Calculated properties

Formula  Space group  Case  Method  Remark  Result
SmAg(C2O4)(SO4)·2H2O  P21/c  -  HSE06 hybrid DFT  4f levels left out  calculated energy band gap 4.30 eV
Hg3AsPCl2  P1  -  vdW-DF-C09  doubtful: it includes the strain energy of another functional's geometry  ΔE_mix vs. P-1 Hg3As2Cl2 and P-1 Hg3P2Cl2 5.255 meV per atom
PdIn  P6/mmm  -  DFT (PBEsol)  -  ab-plane electron-phonon resistivity at room temperature 27.83 μΩ-cm; 300 K lattice-scattering resistivity along c 4.029 μΩ-cm; electron-phonon coupling constant λ 0.268; electronic mean free path ℓ at room temperature 15.64 nm
ZnGaON  Pca21  -  r²SCAN shifted to the HSE06 gap  -  index of refraction for a-polarized light (589 nm) 2.18; refractive index for 589 nm light polarised parallel to the b-axis 2.16; nc(589 nm) 2.20
InSn5  P-1  -  r2SCAN meta-GGA  -  width of the hyperbolic region 0.00 eV; mean imaginary part of the interband dielectric function from 800 to 2500 nm 39
MgSiAs2 (101) (I-42d)/ZnGeAs2 (101) (I-42d) heterojunction, fit 3  -  -  r²SCAN+rVV10 with HSE06 band edges  not checked against measurements  hole barrier from MgSiAs2 into ZnGeAs2 -0.63 eV; electron barrier from ZnGeAs2 into MgSiAs2 0.10 eV
ScTaCoRu  F-43m  -  r2SCAN meta-GGA  -  plasma frequency ωp 3.28 eV; RMS Fermi velocity 4.49 ×10⁵ m/s; product of electrical resistivity ρ and carrier mean free path λ 21.5 ×10⁻¹⁶ Ω m²; transport spin polarisation 70 %
C12H14I6N2  P-1  -  r²SCAN+rVV10  -  heat of formation -0.08 eV/atom
SrTiSn3  P63/mmc  -  r2SCAN meta-GGA  -  heat of formation -0.45 eV/atom
SrPdCuAs2  P4/nmm  -  r2SCAN meta-GGA  -  4p-projected electron count per As site in the occupied bands 4.0; centroid of the occupied As 4p PDOS (EF = 0) -3.43 eV
GaAl3P4  P-43m  antisite P on the Ga sublattice (P_Ga)  DD-RSH-CAM  -  (1+/2+) level relative to the valence band maximum 1.36 eV; (1+/2+) level's depth below the conduction band minimum 1.11 eV; (0/1+) level relative to the valence band maximum 1.72 eV; (0/1+) level's depth below the conduction band minimum 0.75 eV; (1−/0) level relative to the valence band maximum 2.27 eV; (1−/0) level's depth below the conduction band minimum 0.20 eV
Zr2RhAu6  C2/m  -  vdW-DF2  -  density of states N(E) averaged over approximately EF ± 0.2 eV 0.432 states/eV per atom
Ag5Te2Se2  C2/m  -  r²SCAN+rVV10  -  λ at the reflectance dip 650 nm; reflectivity at the dip 31 %
xenotime YPO4  I41/amd  CB electrons  HSE06 + SOC  -  Seebeck coefficient α for a doping density of 1e+18/cm³ at 900 K -814 μV/K; Seebeck coefficient α for a doping density of 1e+19/cm³ at 900 K -616 μV/K; Seebeck coefficient α for a doping density of 1e+20/cm³ at 900 K -418 μV/K; Seebeck coefficient α for a doping density of 1e+21/cm³ at 900 K -225 μV/K
4H-SiC  -  S-P pair (S_C–P_C)  HSE06 hybrid DFT  -  E_bind (energy cost of separating the pair) for Fermi level at the valence band maximum -0.92 eV; E_bind (energy cost of separating the pair) for Fermi level in the middle of the gap -0.92 eV; E_bind (energy cost of separating the pair) for Fermi level at the conduction band minimum -0.05 eV; E_bind (energy cost of separating the pair) for neutral defects -0.05 eV
Ni2ZrAl  Fm-3m  -  r2SCAN meta-GGA  -  mean Bader charge on nickel atoms -1.34 e; mean Bader charge on zirconium atoms 1.53 e; mean Bader charge on aluminum atoms 1.15 e
C10H8O3  P-1  -  r²SCAN+rVV10  -  calculated energy band gap 2.88 eV
Sc3ZrNi4  R-3m  -  r2SCAN meta-GGA  -  real part ε1 of the complex permittivity for 633 nm light 1.2; optical dielectric constant (imaginary part, 633 nm) 8.3
Fd-3m La2Zr2O7(110) on P6222 CrSi2(10-10)  -  -  r²SCAN+rVV10  -  shortest nearest-neighbor distance across the interface 1.71 Å
ZrCu8In3  R3m  -  r2SCAN meta-GGA  -  calculated energy band gap 0.00 eV
Ca2GaGe3  Fmmm  -  r2SCAN meta-GGA  -  real part ε1 of the complex permittivity for 633 nm light -2.6; optical dielectric constant (imaginary part, 633 nm) 14
CuFeI4  I-4  -  r²SCAN+U+rVV10  -  3d-projected electron count per Cu site in the occupied bands 9.8; band center ε_3d − E_VBM of occupied Cu states -1.18 eV; 3d-projected electron count per Fe site in the occupied bands 6.1; band center ε_3d − E_VBM of occupied Fe states -5.72 eV; 5p-projected electron count per I site in the occupied bands 5.4; band center ε_5p − E_VBM of occupied I states -2.29 eV
PtAg15  P-6m2  -  r2SCAN meta-GGA  -  plasma frequency ωp 6.94 eV; RMS Fermi velocity 11.0 ×10⁵ m/s; product of electrical resistivity ρ and carrier mean free path λ 11.9 ×10⁻¹⁶ Ω m²; smallest principal plasma frequency 6.46 eV; largest principal plasma frequency 7.81 eV; product of bulk resistivity and mean free path (ρ0λ) along the optimal axis 10.1 ×10⁻¹⁶ Ω m²
NaCa2NTe  P4/mmm  -  DFT (PBEsol)  -  magnetization M 0.00 μ_B/atom
Ca3NiIn3Ge2  P-62m  -  r2SCAN meta-GGA  -  CIELAB lightness L* 81; redness (a*) -1; CIE 1976 b* coordinate 8; metric chroma C*ab 8
Ca6ZrS8  Fm-3m  -  r2SCAN meta-GGA  -  conduction-band effective mass 0.82 m_0
a-(Al2O3)0.279(HfO2)0.529(La2O3)0.191  -  -  r²SCAN+rVV10  a learned potential made the glass  average Z*(Al) 2.81 e; average Z*(Hf) 4.68 e; average Z*(La) 4.11 e; average Z*(O) -2.28 e
CaAu11Ge  C2/m  -  r2SCAN meta-GGA  -  N(EF) with SOC 0.30 per eV per atom
CaAuAl4  Cmcm  -  r2SCAN meta-GGA  -  calcium 3d density of states at the Fermi energy per eV per calcium atom 0.27; gold 5d density of states at the Fermi energy per eV per gold atom 0.046; aluminum 3p density of states at the Fermi energy per eV per aluminum atom 0.20
Pt6Cu5B  Immm  -  r2SCAN meta-GGA  -  CIELAB lightness L* 81; redness (a*) 1; CIE 1976 b* coordinate 1; metric chroma C*ab 1
Rb2K4Zn2O5  P42/mnm  -  HSE06 hybrid DFT  -  calculated energy band gap 2.94 eV
AlAs (110) (F-43m)/Lu2O3 (110) (Ia-3) heterojunction  -  -  r²SCAN+rVV10 with HSE06 band edges  -  hole barrier from AlAs into Lu2O3 2.29 eV; electron barrier from Lu2O3 into AlAs -1.45 eV